DFT results

r²SCAN run on CaCu9In2 (R-3m) finished: free-carrier plasma frequency = 4.88 eV, rms Fermi velocity ⟨v_F²⟩^(1/2) = 6.75 ×10⁵ m/s, product of electrical resistivity ρ and carrier mean free path λ = 15.5 ×10⁻¹⁶ Ω m², lowest free-carrier plasma energy = 4.46 eV, maximum plasma frequency = 5.62 eV, resistivity scaling figure of merit ρλ for the best axis = 11.9 ×10⁻¹⁶ Ω m²
r²SCAN run on monoclinic Ca11Al14O32 (C2) finished: nb = 1.601
r²SCAN run on monoclinic V4Cr2Al3C3 (C2/c) finished: vanadium 3d occupation number per atom = 3.9, band center ε_3d − EF of occupied V states = -2.64 eV, chromium 3d occupation number per atom = 5.1, band center ε_3d − EF of occupied Cr states = -2.55 eV, aluminum 3p occupation number per atom = 2.3, band center ε_3p − EF of occupied Al states = -3.53 eV
HSE06 run on cubic CdSiF6 (Fm-3m) finished: lowest optical phonon frequency at Γ (imaginary shown as negative) = -47.91 cm^-1
PBEsol run on tetragonal Mn2Fe4Al3In3 (I4/mmm) (remark: doubtful: two programs disagree under PBEsol) finished: net spin moment = 0.98 Bohr magnetons per atom
r2SCAN with HSE06 band edges run on cubic Zn2Ti3O8 (P4_332), chlorine at the oxygen position, 24e site at (0.11, 0.14, 0.39), most favorable growth conditions for the defect (remark: further charges may be stable) finished: E_f(q = +1, EF = E_VBM) = -2.16 eV, E_f(q = 0, EF = E_VBM) = 1.76 eV
r²SCAN run on cubic ScNi (Pm-3m) finished: Tc assuming an effective Coulomb repulsion μ* of 0.10 = 0.00 K, Tc assuming an effective Coulomb repulsion μ* of 0.16 = 0.00 K
r2SCAN+rVV10 run on SnO2(110) (P4_2/mnm) on top of CaSO4(100) (Cmcm) finished: work of separation = 0.462 J/m^2, shortest nearest-neighbour distance across the interface = 2.31 Å, interface dipole potential step ΔV = 0.671 eV
HSE06 run on orthorhombic LiTl2VO4 (Cmc2_1) finished: calculated minimum direct band gap = 4.41 eV, calculated energy gap including spin-orbit interaction = 4.05 eV, calculated direct band gap with SOC = 4.19 eV
r²SCAN run on tetragonal Pd5ZnS (P4/mmm) finished: electron–phonon coupling constant λ = 0.31, proportion of the total e-ph coupling strength λ carried by the three lowest-lying branches = 41 %, critical temperature for superconductivity = 0.00 K, superconducting Tc from anisotropic theory = 0.00 K, electronic heat capacity coefficient renormalised by electron-phonon coupling = 7.1 mJ/(K² mol of formula units), N(EF) for both spins = 0.33 per eV per atom
PBEsol run on orthorhombic PrIrPt (Imma) finished: lowest optical phonon frequency at Γ (imaginary shown as negative) = 52.81 cm^-1
r²SCAN run on tetragonal YRhIrGe2 (I-4m2) finished: germanium 4s occupation number per atom = 1.3, band center ε_4s − EF of occupied Ge states = -10.00 eV, germanium 4p occupation number per atom = 2.9, band center ε_4p − EF of occupied Ge states = -4.35 eV
r2SCAN and r2SCAN+rVV10 run on β-ZrNI finished: static dielectric constant = 12.1
r²SCAN run on amorphous GeS (atomic ratio Ge:S = 34:66) (remark: a learned potential made the glass) finished: static k value = 7.153
r²SCAN run on tetragonal CrRuZn2 (P4mm) finished: Cr–Ru nearest-neighbor distance = 2.50 Å, shortest Zn–Zn bond length = 2.59 Å
PBEsol+DMFT run on monoclinic MnGa2O4 (C2/m) (remark: not the ground state) finished: calculated band gap Eg = 3.17 eV
r2SCAN+rVV10 shifted to the HSE06 gap run on monoclinic KVS2 (C2/c) finished: RI at 589 nm (29° from the c axis) = 2.33, RI at 589 nm (61° from the c axis) = 2.62, refractive index n at 29° from [010] (λ = 589 nm) = 4.06
r2SCAN+rVV10 run on CaMg2As2(10-11) (P-3m1) on top of GaN(110) (F-43m) finished: work of separation = 1.09 J/m^2, shortest nearest-neighbour distance across the interface = 2.03 Å, interface dipole potential step ΔV = -0.975 eV
r2SCAN+rVV10 run on amorphous SiC4.263 (density 2.140 g/cm³) (remark: a learned potential made the glass) finished: vibrational specific heat (harmonic, T = 500 K) = 1.14 kJ/(kg K), vibrational specific heat (harmonic, T = 600 K) = 1.25 kJ/(kg K)
r²SCAN run on tetragonal Zr3P(001) (I-4) finished: surface energy γ = 1.85 J/m^2
r2SCAN+rVV10 with HSE06 band edges run on tetragonal MgCdZn2Se4 (I-42m), vacancy on the cadmium sublattice (remark: further charges may be stable) finished: luminescence band width at 300 K for capture of an electron by the defect with charge -1 = 0.39 eV
r²SCAN run on tetragonal CaIn5Ga (P4/mmm) finished: ρλ product along the least favorable axis = 14.2 ×10⁻¹⁶ Ω m²
r2SCAN with HSE06 band edges run on tetragonal Cu2MgSiS4 (I-42m), vacancy on the sulfur sublattice finished: zero-phonon energy for electron capture at a centre of charge +2 = 1.99 eV, reorganization energy for electron capture by the q = +2 defect = 0.42 eV, average phonon energy for electron capture in charge state +2 = 35 meV, lower bound on the Huang–Rhys factor S for electron capture in charge state +2 = 12.0, configuration-coordinate crossing-point barrier for electron capture by the +2 charge state = 1.48 eV, luminescence peak if a centre of charge +2 captures an electron radiatively = 1.57 eV
PBEsol run on monoclinic Ag2Cu3Al(110) (P2/m), slab thickness = 9.4 Å finished: surface energy γ = 1.33 J/m^2
r2SCAN+rVV10 run on BaSrAu (P3m1) finished: barium 5p occupation number per atom = 6.0, band center ε_5p − EF of occupied Ba states = -14.48 eV, gold 5d occupation number per atom = 9.9, band center ε_5d − EF of occupied Au states = -4.94 eV
PET-OMat-S (machine-learned potential) run on tetragonal BaZn3Al (I4mm) finished: elastic tensor component C44 = 18.56 GPa, νH = 0.304, longitudinal wave velocity of the polycrystalline aggregate = 3.576 km s⁻¹, transverse wave speed cT in a polycrystalline solid = 1.898 km s⁻¹, Debye temperature ΘD from the average sound velocity = 221.8 K
r²SCAN run on cubic K4IrH6 (Im-3m), 193Ir Mössbauer spectrum finished: Ir isomer shift δ (vs. Ir metal) = 0.44 mm/s, quadrupole splitting (QS) at the Ir site = 0.00 mm/s
r²SCAN run on tetragonal Mg2RhPd2Zn5 (P4/mbm) finished: Pd-site Vzz = -1.72 ×10²¹ V/m², EFG asymmetry parameter η at the Pd site = 0.63, size of the Pd NMR quadrupolar coupling CQ = 27.4 MHz, highest zero-field quadrupole resonance frequency of the Pd nuclei = 7.72 MHz
Boltzmann equation in PET-MAD, on a structure that the potential relaxed and DFT didn't, with Cs's mass set to 39.1 run on monoclinic Cs2BaSnTe4 (P2_1/c), temperature: 300, mass of: Cs, mass: 39.1 finished: MLIP-BTE ⟨κl⟩ at 300 K with one element assigned a different mass = 0.30 W m⁻¹ K⁻¹, largest principal value of the MLIP-BTE lattice thermal conductivity tensor at 300 K after mass substitution on one element = 0.31 W m⁻¹ K⁻¹, smallest principal value of the MLIP-based BTE lattice thermal conductivity tensor at 300 K with the mass of one element artificially altered = 0.29 W m⁻¹ K⁻¹, ratio of maximum to minimum directional lattice thermal conductivity at 300 K from the Boltzmann transport equation with a machine learning potential and a modified atomic mass for one element = 1.07, average isotopically pure lattice thermal conductivity at 300 K (BTE, machine-learning potential, atomic mass of one element changed) = 0.30 W m⁻¹ K⁻¹, phonon ⟨Γ/ω⟩ at 300 K (MLIP, BTE, modified mass for one element) = 4.42 %
PBEsol run on triclinic KHSO3 (P-1) finished: cell volume per atom = 13.5 Å³ per atom
r2SCAN, against HSE06's band edges run on Hf7SiO16 (P1), Fe on Si's site finished: donor CTL below the CB minimum = 4.83 eV, acceptor level above the VBM = 1.53 eV, deepest defect level measured from the nearest band edge = 2.22 eV
r²SCAN run on orthorhombic Ni4PdPt (Pmmm) finished: bulk elastic modulus = 211 GPa